Calculated properties

compound	space group	functional	result
HfCu2Sr2S5	No. 12	r²SCAN	mean Bader basin volume (Sr) 18.4 Å³; mean Bader basin volume (Cu) 12.8 Å³; mean Bader basin volume (Hf) 12.5 Å³; mean Bader basin volume (S) 26.3 Å³
PrZnSn	P63/mmc	r²SCAN	mean Bader basin volume (Pr) 22.8 Å³; mean Bader basin volume (Zn) 19.7 Å³; mean Bader basin volume (Sn) 33.3 Å³
AgTi2C	No. 166	r²SCAN	mean Bader basin volume (Ti) 10.2 Å³; mean Bader basin volume (Ag) 23.1 Å³; mean Bader basin volume (C) 13.1 Å³
Cr3Ba2As2O2	No. 139	r²SCAN	mean Bader basin volume (Ba) 23.8 Å³; mean Bader basin volume (Cr) 13.5 Å³; mean Bader basin volume (As) 29.1 Å³; mean Bader basin volume (O) 13.1 Å³
CuLaBaTe2Se	No. 63	r2SCAN+rVV10	mean Bader basin volume (Ba) 28.0 Å³; mean Bader basin volume (La) 22.1 Å³; mean Bader basin volume (Cu) 16.7 Å³; mean Bader basin volume (Te) 42.4 Å³; mean Bader basin volume (Se) 32.5 Å³
Sn3SrS4	No. 6	r2SCAN+rVV10	mean Bader basin volume (Sr) 18.7 Å³; mean Bader basin volume (Sn) 22.9 Å³; mean Bader basin volume (S) 28.0 Å³
IrMnZr2	No. 123	r²SCAN	mean Bader basin volume (Zr) 14.9 Å³; mean Bader basin volume (Mn) 19.2 Å³; mean Bader basin volume (Ir) 23.7 Å³
Au2AgMg	No. 59	r²SCAN	mean Bader basin volume (Mg) 5.7 Å³; mean Bader basin volume (Ag) 17.9 Å³; mean Bader basin volume (Au) 22.8 Å³
MnNiMg14O16	No. 123	r2SCAN+U	mean Bader basin volume (Mg) 4.5 Å³; mean Bader basin volume (Ni) 8.7 Å³; mean Bader basin volume (Mn) 8.9 Å³; mean Bader basin volume (O) 13.8 Å³
GdCr4Al8	I4/mmm	r²SCAN	mean Bader basin volume (Gd) 18.2 Å³; mean Bader basin volume (Cr) 16.7 Å³; mean Bader basin volume (Al) 15.9 Å³
Tl2CsTeSe	No. 11	r2SCAN+rVV10	mean Bader basin volume (Cs) 39.9 Å³; mean Bader basin volume (Tl) 31.0 Å³; mean Bader basin volume (Te) 47.5 Å³; mean Bader basin volume (Se) 39.6 Å³
Ga3Sc2	No. 43	r²SCAN	mean Bader basin volume (Sc) 12.3 Å³; mean Bader basin volume (Ga) 22.3 Å³
Ag2Ti3	No. 139	r²SCAN	mean Bader basin volume (Ti) 15.0 Å³; mean Bader basin volume (Ag) 20.4 Å³
Tl2MgPo2	No. 72	r2SCAN+rVV10	mean Bader basin volume (Mg) 7.4 Å³; mean Bader basin volume (Tl) 34.9 Å³; mean Bader basin volume (Po) 51.3 Å³
Ti3Y4O12	No. 2	r²SCAN	mean Bader basin volume (Y) 12.3 Å³; mean Bader basin volume (Ti) 7.6 Å³; mean Bader basin volume (O) 14.0 Å³
InBF4	Pnma	r²SCAN	mean Bader basin volume (In) 28.2 Å³; mean Bader basin volume (B) 1.0 Å³; mean Bader basin volume (F) 15.6 Å³